Computed values

Task: estimate the DFT-r2SCAN result for MgTa2O5 (Cmc21).
Answer: total magnetization per formula unit 0.00 μB

Task: estimate the r2SCAN+rVV10 result for zinc blende MnTe.
Answer: total spin moment per formula unit 0.00 μB

Q: What does DFT-r2SCAN give for VCoAl5 (P4/mmm)?
A: The net moment is 1.91 μB/formula unit.

Q: What does DFT-r2SCAN give for Ca4PbTi3O12 (P21)?
A: The M_tot is 0.00 μB per formula unit.

Q: What does DFT-HSE06 give for NbV3O8 (No. 65) (remark: the magnetic order is undecided)?
A: The total magnetization per formula unit is 4.00 μB.

Q: What does DFT-PBE give for NaBiS2 (No. 15)?
A: The total spin moment is 0.00 μB per formula unit.

Q: What does PBEsol+SOC give for CaRuNiO6 (No. 149) (remark: another spin order may be lower)?
A: The magnetic moment is 1.97 μB per formula unit.

Task: estimate the vdW-DF2 result for Ti3Cr2C2N3 (No. 107) (remark: another spin order may be lower).
Answer: magnetic moment 4.62 μB/formula unit

Task: estimate the DFT-HSE06 result for Ag2Cr2TiSe6 (No. 162) (remark: other calculations of this phase find no net moment).
Answer: total magnetic moment 6.00 μB per formula unit

Q: What does DFT (LDA) give for RhCo (No. 12) (remark: another spin order may be lower)?
A: The magnetic moment per formula unit is 1.92 μB.

Task: estimate the DFT-r2SCAN result for Zn2InGaO5 (No. 194).
Answer: net magnetic moment 0.00 μB per formula unit

Task: estimate the DFT-r2SCAN result for MnSbS2Br (C2/m) (remark: other calculations of this phase find no net moment).
Answer: magnetic moment 5.0 μB per formula unit

Task: estimate the optB88-vdW result for KCo2Mg9 (No. 191).
Answer: total spin moment per formula unit 0.00 μB

Task: estimate the DFT-r2SCAN result for BaCa2Os4Si4 (No. 107).
Answer: total magnetic moment 0.00 μB/formula unit

Q: What does r2SCAN+rVV10 give for K2Y2PuS6 (No. 12)?
A: The magnetic moment per formula unit is 4.00 μB.

Q: What does DFT-PBEsol give for Sc3Mn2Zn (No. 123) (remark: another spin order may be lower)?
A: The total magnetization per formula unit is 3.43 μB.

Task: estimate the r2SCAN-L result for B2 TiNi (Pm-3m).
Answer: total magnetic moment 0.00 μB/formula unit

Q: What does DFT-HSE06 give for Bi12RhTa2ReO28 (P1)?
A: The magnetic moment per formula unit is 0.00 μB.

Q: What does HISS give for HfFeHg4 (No. 216) (remark: another spin order may be lower)?
A: The M_tot is 1.90 μB per formula unit.

Task: estimate the rVV10 result for iron pyrite (FeS2).
Answer: net moment 0.00 μB/formula unit

Q: What does DFT-r2SCAN give for Rb4AuF5 (No. 166)?
A: The total spin moment per formula unit is 0.00 μB.

Task: estimate the DFT-r2SCAN result for Fe9Al13Ge2 (P2/m).
Answer: magnetic moment 0.00 μB per formula unit

Task: estimate the optB86b-vdW result for La2Mn2O3Te2 (No. 71).
Answer: total spin moment per formula unit 0.00 μB

Q: What does DFT-r2SCAN give for TaNbMn4Sn2 (P4/mmm)?
A: The total spin moment is 10.86 μB/formula unit.